We ran r2SCAN+rVV10 on magnesium indium sulfide (#121) and found that its m* of holes parallel to the (001) plane is 0.95 m0 and its m*h,∥c is 1.5 m0.
When Pb3Zn3WO6(PO4)2 (#150) is calculated with r2SCAN, the m* of holes parallel to the (001) plane is 11 m0 and the m*h,∥c is 4.4 m0.